DFT results

| compound | space group | system | functional | remark | result |
|---|---|---|---|---|---|
| Fe4Ge2Ho | P42/mnm, no. 136 | - | r2SCAN | - | volume 15.1 Å³/atom |
| zinc(0001)/ML gallium telluride junction | - | - | r²SCAN+rVV10 with HSE06 band edges | this method failed a lab check: a barrier's change between two contacts, against spectra | electron barrier 0.683 eV; hole barrier 1.44 eV |
| Al2LaMg4 | Cmmm, no. 65 | - | r2SCAN | - | bulk modulus 49 GPa |
| magnesium cyanamide | R-3m, no. 166 | interstitial Cu | HSE06 | - | transition level above valence band (+1/-1) 3.79 eV; transition level below conduction band (+1/-1) 1.29 eV |
| RbNbO(P2O7) | P21/c | - | r2SCAN | - | mean electron mass 2.80 m_e |
| GeLa3Sn | Fmmm, no. 69 | - | r2SCAN | - | electrons per atom (filled shells, Sn 5p) 2.8; band centre from the Fermi level (filled shells, Sn 5p) -2.12 eV; electrons per atom (filled shells, Ge 4s) 1.3; band centre from the Fermi level (filled shells, Ge 4s) -8.02 eV; electrons per atom (filled shells, Ge 4p) 2.9; band centre from the Fermi level (filled shells, Ge 4p) -1.87 eV |
| Na2PbUS4 | P2/m | - | r2SCAN | - | electron mass (along b) 2.9 m_e; electron mass (along a) 3.8 m_e |
| tetragonal copper(II) chromite | I41/amd, no. 141 | T/K = 300 | r²SCAN+U | - | median free path (heat carriers) 20 nm; median speed (heat carriers) 3.7 km/s; median lifetime (heat carriers) 5.4 ps |
| Y2MgSnC | P4/mmm | - | r2SCAN | - | shear modulus 70.2 GPa; Young's modulus 165 GPa; Poisson ratio 0.17; density 5.16 g/cm³; hydrostatic bulk modulus 84.4 GPa; universal anisotropy index 0.07 |
| BGa4Ni12 | P4/mmm, no. 123 | - | PBEsol | - | net moment 0.00 μB/atom |
| Mg6HgPb2 | P-62m | - | r2SCAN | - | field gradient Vzz (Pb) 42.6 ×10²¹ V/m²; field gradient's asymmetry (Pb) 0.00 |
| I4InY | C2/m, no. 12 | - | r²SCAN+rVV10 | - | electron mass (along b) 0.35 m_e; electron mass (along a) 1.5 m_e |
| Ba3Bi4Rh2 | C2/m, no. 12 | - | r²SCAN+rVV10 | - | colour CIELAB (L*) 73; colour CIELAB (a*) 2; colour CIELAB (b*) 3; colour CIELAB (C*) 3 |
| glassy Ge42P8Se31Te19 | - | - | r²SCAN+rVV10 | a learned potential made the glass | density 4.84 g/cm³ |
| Cd2TeSe | R3m | - | r²SCAN+rVV10 and r²SCAN | - | mean electronic permittivity 7.20 |
| SrYCuSe3 | Cmcm | - | r²SCAN + spin-orbit coupling | - | undoped Seebeck coefficient (a, 600 K) -435 μV/K; undoped Seebeck coefficient (a, 900 K) -362 μV/K; undoped Seebeck coefficient (b, 600 K) -461 μV/K; undoped Seebeck coefficient (b, 900 K) -360 μV/K |